Calculations on TlPd₂Se₃ in P-3m1 with DFT (r2SCAN) yield a unit-cell volume (Z = 2) of 283.6 Å³.
Calculations on InAlTe₃ in P6₁ with DFT (r2SCAN) yield a conventional cell volume (30 atoms) of 1041 Å³.
Calculations on PdPtBi₂O₈ in P2/m with PET-OMAD-S (machine-learned potential) yield a unit cell volume (Z = 1) of 154.6 Å³.
Calculations on TiWIrAl₃ in Amm2 with hybrid DFT (HSE06) yield a cell volume (12 atoms) of 177.2 Å³.
With DFT (r2SCAN), we obtain for gold in C2/m a cell volume V of 105.3 Å³ and a number of atoms in the cell of 6.
Calculations on ScBa₂NbO₆ in P4/mmm with SevenNet-l3i5 (machine-learned potential) yield a unit cell volume of 145.7 Å³, a number of formula units Z of 1 and a volume per atom of 14.57 Å³.
Calculations on Sc₂Ge₂S₅ in P-3m1 with rev-vdW-DF2 yield a cell volume of 186.0 Å³ and a number of formula units Z of 1.
Calculations on SrZn3Ge2 in C2/m with DFT (r2SCAN) yield a unit cell volume (Z = 4) of 473.3 Å³.
Calculations on wurtzite silicon carbide with DFT (PBEsol) yield a cell volume V (Z = 2) of 41.36 Å³.
With DFT (LDA), we obtain for ZnSnSeTe in P-6m2 a volume of the unit cell (8 atoms) of 246.7 Å³.
With vdW-DF2, we obtain for V₃PdCu in Fmm2 a unit-cell volume (20 atoms) of 288.1 Å³ and a volume per atom of 14.41 Å³.
With DFT (r2SCAN), we obtain for ordered GaAs₀.₈₇₅P₀.₁₂₅ in F-43m a conventional cell volume of 1435 Å³, a number of atoms in the cell of 64 and a volume per atom of 22.42 Å³.
Calculations on Cs₃BaCd₂Cl₉ in P-3m1 with r2SCAN+rVV10 yield a cell volume (15 atoms) of 484.1 Å³ and a volume per atom of 32.27 Å³.
Calculations on Ga4As3N in Pm-3m with DFT (PBEsol) yield a volume of the conventional unit cell (8 atoms) of 133.7 Å³.
Calculations on HgGaC4N4S4 in I-4 with MACE-MPA-0 (machine-learned potential) (remark: doubtful: it relaxed to a cell whose proportions differ from the given one's by over 8%) yield a unit cell volume of 660.5 Å³, a number of atoms in the cell of 28 and a volume per atom of 23.59 Å³.
With DFT (PBEsol), we obtain for Pb₃Ti₂SnO₉ in Pm a unit cell volume of 193.6 Å³, a number of formula units Z of 1 and a volume per atom of 12.90 Å³.
Calculations on Ca₂Pt₃Si in R-3m with SG4 yield a volume of the unit cell (hexagonal axes) of 316.4 Å³ and a number of formula units Z of 3.
With optB88-vdW, we obtain for TaW₂MoS₈ in Pmm2 a volume of the unit cell (12 atoms) of 224.8 Å³.
Calculations on InBPAs in R3m with PET-OMat-S (machine-learned potential) yield a cell volume V (hexagonal axes) of 238.8 Å³ and a number of formula units Z of 3.
With DFT (LDA), we obtain for NaBiTe₂ in I4₁/amd a cell volume V (16 atoms) of 493.0 Å³ and a volume per atom of 30.81 Å³.
Calculations on Sc₂Ti₂Se₇ in C2/m with LDA+U yield a unit cell volume of 571.3 Å³, a number of formula units Z of 2 and a volume per atom of 25.97 Å³.
Calculations on SrTiN₂ in P4/nmm with r2SCAN+rVV10 yield a unit cell volume (8 atoms) of 115.0 Å³ and a volume per atom of 14.37 Å³.
Calculations on GaAsP₂S₆ in R3 with vdW-DF-cx yield a cell volume (hexagonal axes) of 660.1 Å³ and a number of atoms in the cell of 30.
With DFT (PBE), we obtain for PbFCl in F-43m a unit cell volume of 289.5 Å³ and a number of atoms in the cell of 12.
Calculations on Sr₄As₂BrI in R-3m with r2SCAN+SOC yield a unit cell volume (hexagonal axes, 24 atoms) of 832.6 Å³ and a volume per atom of 34.69 Å³.
Calculations on SrVF6 in R-3m with SevenNet-l3i5+D3(BJ) (machine-learned potential) yield a conventional cell volume (hexagonal axes, 24 atoms) of 315.2 Å³.
Calculations on C15 LaOs₂ with DFT (r2SCAN) yield a unit-cell volume of 460.8 Å³, a number of formula units Z of 8 and a volume per atom of 19.20 Å³.
With PBEsol+D3, we obtain for Pb₂CdI₆ in P-31m a unit-cell volume (Z = 1) of 342.7 Å³.
With DFT (r2SCAN), we obtain for BaPt₂Si₂ in Fddd a conventional cell volume (40 atoms) of 876.4 Å³.
Calculations on Mg₂CdCl₆ in P-31m with r2SCAN+rVV10 yield a conventional cell volume of 207.3 Å³ and a number of formula units Z of 1.
Calculations on Pd₄Pt₂Au₃Bi in Imm2 with r2SCAN+rVV10 yield a cell volume of 656.0 Å³ and a number of formula units Z of 4.
With DFT (r2SCAN), we obtain for Ti₃Si₅C₈ in P3m1 a cell volume V of 181.9 Å³ and a number of atoms in the cell of 16.